Computed values

We ran r²SCAN on AgFeCl3I (P1) and found that its conduction-band effective mass is 2.19 m_0.

When SnSiO4 (P312) (P312 order with 88% unlike pairs) is calculated with r²SCAN, the enthalpy of formation is -2.22 eV/atom.

When magnesium mercury telluride (Mg₃HgTe₄) (P4̄3m) is calculated with HSE06, the computed band gap Eg is 1.95 eV.

We ran r²SCAN+rVV10 on montroydite (HgO) (Pnma) and found that its averaged Hg self-IFC is 212 N/m and its averaged O self-IFC is 165 N/m.

When a (0001) slab of barium iridium oxide (Ba₃Ir₂O₉) (P6̄m2) is calculated with r²SCAN, the surface energy per unit area is 0.40 J/m².

We ran r²SCAN on hilgardite-type Eu₂B₅O₉Br and found that its saturation magnetic polarisation Js is 0.77 T.

When I4/mmm MoSi2(101) on Pnma LaYO3(001) is calculated with r²SCAN+rVV10 (remark: this method failed a lab check: work of separation), the work of separation is 1.78 J/m².

We ran r²SCAN on the Mg_C–Cᵢ center in cubic diamond (C) (remark: Mg_C–C_i(+2) has rearranged away from the named sites; Mg_C–C_i(+1) has rearranged away from the named sites) and found that its ε(2+/1+) − Ev is 1.72 eV.

We ran HSE06 on Mo_Ga in a-Ga₂O₃ (arithmetic mean over sites) (remark: this method failed its lab check; a learned potential made the glass) and found that its ε(3+/2+) − Ev is 1.81 eV, its Ec − ε(3+/2+) is 1.93 eV, its ε(2+/1+) − Ev is 2.60 eV, its Ec − ε(2+/1+) is 1.15 eV, its ε(1+/0) − Ev is 3.48 eV and its Ec − ε(1+/0) is 0.27 eV.

When the HfSi/Si(111) interface, with Ga segregated at the interface is calculated with r²SCAN, the interface energy per unit area is 0.87 J/m².

When zirconium palladium sulfide (Zr₃PdS) (Cmcm) is calculated with r²SCAN, the density of electronic states at εF is 0.72 per eV per atom.

We ran r²SCAN on Y3IrO6 (R-3) and found that its phononic thermal conductivity κph parallel to the crystallographic a axis at 300 K from the BTE at the r2SCAN level is 9.50 W/m·K, its component of the lattice thermal conductivity tensor along b at 300 K (DFT-r2SCAN, BTE) is 9.50 W/m·K, its r2SCAN BTE lattice thermal conductivity along c at 300 K is 6.56 W/m·K, its Λ at κ_cum/κL = 0.5 (r2SCAN phonon BTE, 300 K) is 67.1 nm, its Tr(κL)/3 of the isotopically pure material at 300 K (BTE, r2SCAN functional) is 8.53 W/m·K and its four-phonon contribution to the total scattering rate of heat-carrying phonons at 300 K (BTE, r2SCAN) is 4.0 %.

We ran r²SCAN with HSE06 band edges on Ta_Li in lithium tantalum oxide (LiTa₃O₈) (C2/c) (remark: further charges may be stable) and found that its photoluminescence linewidth at 300 K for recombination of a valence-band hole with the defect in charge state +3 is 0.58 eV.

We ran r²SCAN+rVV10 with HSE06 band edges on Br_Cl in C₁₁H₁₆Cl₃N₅Pd (P1̄) (chemical potentials from equilibrium with the compound's decomposition products, position 2i, (x, y, z) = (0.28, 0.17, 0.53)) and found that its formation energy with the Fermi level at midgap is -0.02 eV.

When a (010) slab of Ba-Ir-In compound BaIrIn₂ (Cmcm) (top layer Ba, then 2 In) is calculated with r²SCAN, the surface energy per unit area is 0.65 J/m².

We ran r²SCAN+rVV10 on indium chromium telluride (InCrTe₂) (R3̄m) and found that its orbital-resolved DOS at EF for In 5s (eV⁻¹ per In atom) is 0.11, its orbital-resolved DOS at EF for In 5p (eV⁻¹ per In atom) is 0.31, its orbital-resolved DOS at EF for Cr 3d (eV⁻¹ per Cr atom) is 1.08, its orbital-resolved DOS at EF for Te 5s (eV⁻¹ per Te atom) is 0.093 and its orbital-resolved DOS at EF for Te 5p (eV⁻¹ per Te atom) is 0.34.

We ran r²SCAN with HSE06 band edges on Mg_Na in sodium lanthanum gallium sulfide (NaLaGa₄S₈) (Fddd) (Δμ at the growth limit of lowest defect ΔHf) and found that its E_f(q = +1, EF = E_VBM) is -1.01 eV and its E_f(q = 0, EF = E_VBM) is 2.12 eV.

We ran r²SCAN+rVV10 on the Al-Sn-Bi compound AlSn₂Bi (R3̄m) and found that its atomic volume is 32.5 A^3/atom.

We ran r²SCAN on magnesium ruthenium oxide (MgRu₂O₆) (P4₂/mnm) and found that its energy above the convex hull is 0.0 meV/atom, its atomisation energy per atom is 5.01 eV/atom and its D_calc is 5.60 g/cm3.

We ran r²SCAN+U+rVV10 on cesium rubidium manganese chloride (Cs₂RbMn₃Cl₉) (R3̄m) and found that its computed Eg (direct) is 4.50 eV.

When the Y-Ru-Zn compound YRuZn (Pnma) is calculated with r²SCAN, the real dielectric function ε1(633 nm) is -4.2 and the ε2 at 633 nm is 28.

We ran r²SCAN on Sr2Ag4In3Al (P-4m2) (remark: metallic, and in good metals electrons carry most of the heat) and found that its minimal lattice thermal conductivity (k_min) is 0.39 W/m·K.

When the Mg-Co-In compound Mg₂CoIn₃ (P6₃/mmc) is calculated with r²SCAN, the modulus of the cobalt nuclear quadrupole coupling e²Qq/h is 52.1 MHz, the frequency of the uppermost Co NQR line is 11.1 MHz, the zz component of the In electric-field-gradient tensor in its principal axis system is -12.0 ×10²¹ V/m², the electric field gradient asymmetry η at the indium nucleus is 0.66, the modulus of the indium nuclear quadrupole coupling e²Qq/h is 225 MHz and the frequency of the uppermost In NQR line is 36.1 MHz.

We ran r²SCAN on a (111) slab of Y-Al compound YAl₂ (Fd3̄m) (top layer Y, then Al) and found that its work function is 3.23 eV.